Computed values

1. C8H13NO3 (P-1): r2SCAN+rVV10 conduction-band density-of-states effective mass 4.5 m₀, 300 K effective density of conduction-band states NC 2.4e+20 cm⁻³, ΔE to next CB 0.21 eV, mh* 6.7 m₀, hole density-of-states effective mass 7.5 m₀, effective valence band density of states (300 K) 5.1e+20 cm⁻³
2. Sr₄Mg₅La (#123): DFT-r2SCAN lattice constant a 4.123 Å, cell parameter along the c axis 21.01 Å, density ρ 2.840 g/cm³, average nearest-neighbor distance 3.571 Å
3. zinc orthosilicate-III: DFT-r2SCAN percent expansion of the a axis for 1% volume expansion 0.35, axial strain εb (%) at a volume strain of 1% 0.27, percent c-axis strain at 1% volumetric strain 0.38
4. LaRuO4F (C2/m): DFT-r2SCAN shear elastic modulus 13.2 GPa, Young's modulus E 36.5 GPa, Poisson's ratio 0.38, density ρ 4.23 g/cm³, bulk modulus −V(∂P/∂V) 47.4 GPa, elastic anisotropy index Aᵁ 7.8
5. TmAgPb (#189): DFT-r2SCAN absorption cross section per unit volume of a small sphere in water from 400 to 700 nm 11 μm²/μm³, absorption cross section per unit volume of a small sphere in water from 700 to 1350 nm 3.6 μm²/μm³
6. InCuTiCl₆ (#149), -1.5% isotropic strain within the (0001) plane: PBEsol+DMFT largest persistent d-electron local moment in the paramagnet 0.078 Bohr magnetons, largest instantaneous d-shell moment m_inst 1.264 Bohr magnetons
7. delafossite silver aluminium oxide (#166): DFT-r2SCAN Bader partial charge averaged over Ag sites 0.52 e, Bader partial charge averaged over Al sites 2.58 e, Bader partial charge averaged over O sites -1.55 e
8. Mg₃Ir₃Si₈ (#216): DFT-r2SCAN CIE 1976 lightness 72, b* value 6, C* 10
9. Cu₄SiP₁₀ (#160): DFT-HSE06 calculated band gap 0.0 eV
10. Sr₄Pd₂Ag₅ (#10): DFT-r2SCAN single-crystal elastic constant C46 1.1 GPa
11. ZrPN₃ (#15): DFT-r2SCAN one-dimensional r.m.s. amplitude of vibration of zirconium atoms at 0 K 0.034 Å, one-dimensional r.m.s. amplitude of vibration of phosphorus atoms at 0 K 0.037 Å, one-dimensional r.m.s. amplitude of vibration of nitrogen atoms at 0 K 0.051 Å
12. Y6AuTe2 (Pnma): r2SCAN+rVV10 calculated band gap 0.0 eV